First-principles data

BaGa in P-1
functional: DFT-r2SCAN
unit cell volume: 267.8 Å³
number of atoms in the cell: 8
volume per atom: 33.47 Å³

Sc2CF in P4/mmm
functional: DFT-r2SCAN
unit cell volume (Z = 1): 49.60 Å³

Li2AgAs in No. 186
functional: DFT-r2SCAN
unit cell volume (Z = 2): 133.0 Å³

Mg3Cd2HgSe6 in No. 156
functional: DFT-r2SCAN
unit cell volume: 332.4 Å³
number of atoms in the cell: 12

FrHgCl2 in I4mm
functional: r2SCAN+rVV10
unit cell volume (16 atoms): 536.0 Å³

IrGe in No. 194
functional: DFT-r2SCAN
unit cell volume (Z = 2): 64.81 Å³
volume per atom: 16.20 Å³

La3V3Tl2C2 in No. 115
functional: DFT-r2SCAN
unit cell volume (10 atoms): 214.6 Å³

CoSO4 in P3121
functional: r2SCAN+U
unit cell volume (18 atoms): 237.8 Å³
volume per atom: 13.21 Å³

Fr2Ga2As2O in C2/m
functional: r2SCAN+D3(BJ)
unit cell volume (Z = 2): 379.6 Å³

Sr2TiO4 in No. 55
functional: DFT-PBEsol
unit cell volume: 189.3 Å³
number of atoms in the cell: 14

GeSi5N8 in Pm
functional: PET-OMAD-S+D3(BJ) (machine-learned potential)
unit cell volume: 149.0 Å³
number of atoms in the cell: 14

RhMn3Ag2 in Pm
functional: DFT-HSE06
remark: doubtful
unit cell volume: 98.45 Å³
number of atoms in the cell: 6